First-principles data

Calculations on triclinic Cu3NaF8 (space group P-1) with DFT (r2SCAN) yield a mean Bader basin volume (Na) of 7.9 Å³, a mean Bader basin volume (Cu) of 8.3 Å³ and a mean Bader basin volume (F) of 13.2 Å³.

With DFT (r2SCAN), we obtain for monoclinic CaSr5O6 (space group C2/m) a mean Bader basin volume (Sr) of 16.8 Å³, a mean Bader basin volume (Ca) of 12.5 Å³ and a mean Bader basin volume (O) of 17.1 Å³.

Calculations on rhombohedral Bi6In12Sr (space group R-3) with r²SCAN+rVV10 yield a mean Bader basin volume (Sr) of 20.5 Å³, a mean Bader basin volume (In) of 27.4 Å³ and a mean Bader basin volume (Bi) of 35.8 Å³.

With DFT (r2SCAN), we obtain for hexagonal Ga2Ni3Ca (space group P6/mmm) a mean Bader basin volume (Ca) of 13.1 Å³, a mean Bader basin volume (Ni) of 15.5 Å³ and a mean Bader basin volume (Ga) of 14.6 Å³.

With DFT (r2SCAN), we obtain for tetragonal Zn7PdCa2 (space group P-4m2) a mean Bader basin volume (Ca) of 14.4 Å³, a mean Bader basin volume (Pd) of 23.0 Å³ and a mean Bader basin volume (Zn) of 18.9 Å³.

With DFT (r2SCAN), we obtain for SrCaZnF6 (space group P-31c) a mean Bader basin volume (Sr) of 17.8 Å³, a mean Bader basin volume (Ca) of 11.7 Å³, a mean Bader basin volume (Zn) of 8.6 Å³ and a mean Bader basin volume (F) of 16.7 Å³.

Calculations on tetragonal CuNi3La2Sb4 (space group P-4m2) with DFT (r2SCAN) yield a mean Bader basin volume (La) of 22.4 Å³, a mean Bader basin volume (Ni) of 15.4 Å³, a mean Bader basin volume (Cu) of 15.1 Å³ and a mean Bader basin volume (Sb) of 24.8 Å³.

With r²SCAN+rVV10, we obtain for trigonal Bi2Mg2Sr (space group P-3m1) a mean Bader basin volume (Sr) of 21.4 Å³, a mean Bader basin volume (Mg) of 8.3 Å³ and a mean Bader basin volume (Bi) of 60.1 Å³.

With DFT (r2SCAN), we obtain for orthorhombic GaIr3Y3 (space group Cmcm) a mean Bader basin volume (Y) of 15.3 Å³, a mean Bader basin volume (Ir) of 27.4 Å³ and a mean Bader basin volume (Ga) of 16.4 Å³.

With r²SCAN+U, we obtain for tetragonal NbRhFeO6 (space group P4_2nm) a mean Bader basin volume (Fe) of 7.6 Å³, a mean Bader basin volume (Rh) of 10.8 Å³, a mean Bader basin volume (Nb) of 8.9 Å³ and a mean Bader basin volume (O) of 11.9 Å³.

Calculations on monoclinic Pd8Mn2Sc (space group C2/m) with DFT (r2SCAN) yield a mean Bader basin volume (Sc) of 9.8 Å³, a mean Bader basin volume (Mn) of 11.2 Å³ and a mean Bader basin volume (Pd) of 16.9 Å³.

Calculations on tetragonal PtRu2Ti3 (space group P4/mmm) with DFT (r2SCAN) yield a mean Bader basin volume (Ti) of 9.2 Å³, a mean Bader basin volume (Ru) of 19.9 Å³ and a mean Bader basin volume (Pt) of 21.4 Å³.

With r²SCAN+U+rVV10, we obtain for monoclinic FeRb2I4 (space group P2_1) a mean Bader basin volume (Rb) of 30.4 Å³, a mean Bader basin volume (Fe) of 15.7 Å³ and a mean Bader basin volume (I) of 55.5 Å³.

With DFT (r2SCAN), we obtain for cubic Cd4Rb3F12 (space group Im-3m) a mean Bader basin volume (Rb) of 24.4 Å³, a mean Bader basin volume (Cd) of 13.6 Å³ and a mean Bader basin volume (F) of 15.5 Å³.

Calculations on monoclinic UPb3Na2Te6 (space group C2/m) with r²SCAN+rVV10 yield a mean Bader basin volume (Na) of 10.1 Å³, a mean Bader basin volume (Pb) of 27.6 Å³, a mean Bader basin volume (U) of 23.4 Å³ and a mean Bader basin volume (Te) of 45.2 Å³.

With r²SCAN+U, we obtain for orthorhombic Fe10Sr10O27 (space group Pmm2) a mean Bader basin volume (Sr) of 15.6 Å³, a mean Bader basin volume (Fe) of 8.3 Å³ and a mean Bader basin volume (O) of 12.5 Å³.

Calculations on CrNiAs (space group P-62m) with DFT (r2SCAN) yield a mean Bader basin volume (Cr) of 10.9 Å³, a mean Bader basin volume (Ni) of 12.0 Å³ and a mean Bader basin volume (As) of 17.6 Å³.

Calculations on tetragonal Ni4MnY2Ge3 (space group P-4m2) with DFT (r2SCAN) yield a mean Bader basin volume (Y) of 15.0 Å³, a mean Bader basin volume (Mn) of 13.3 Å³, a mean Bader basin volume (Ni) of 15.1 Å³ and a mean Bader basin volume (Ge) of 18.1 Å³.

Calculations on orthorhombic IrCoWV (space group Pmmm) with DFT (r2SCAN) yield a mean Bader basin volume (V) of 9.1 Å³, a mean Bader basin volume (W) of 14.5 Å³, a mean Bader basin volume (Co) of 11.5 Å³ and a mean Bader basin volume (Ir) of 18.3 Å³.

Calculations on orthorhombic BNH2F2 (space group Cmc2_1) with r²SCAN+rVV10 yield a mean Bader basin volume (B) of 1.3 Å³, a mean Bader basin volume (N) of 12.0 Å³, a mean Bader basin volume (H) of 2.4 Å³ and a mean Bader basin volume (F) of 13.6 Å³.

With r²SCAN+rVV10, we obtain for rhombohedral Ag6SeCl12 (space group R-3) a mean Bader basin volume (Ag) of 18.8 Å³, a mean Bader basin volume (Se) of 13.8 Å³ and a mean Bader basin volume (Cl) of 25.9 Å³.

With r²SCAN+rVV10, we obtain for monoclinic Sr2AsH (space group P2_1/c) a mean Bader basin volume (Sr) of 20.9 Å³, a mean Bader basin volume (As) of 45.9 Å³ and a mean Bader basin volume (H) of 15.3 Å³.

With DFT (r2SCAN), we obtain for Zr2Ru5Si3 (space group Cmc21) a mean Bader basin volume (Zr) of 12.7 Å³, a mean Bader basin volume (Ru) of 17.5 Å³ and a mean Bader basin volume (Si) of 11.8 Å³.

Calculations on monoclinic RhMoNb4 (space group P2/m) with DFT (r2SCAN) yield a mean Bader basin volume (Nb) of 15.7 Å³, a mean Bader basin volume (Mo) of 18.2 Å³ and a mean Bader basin volume (Rh) of 19.9 Å³.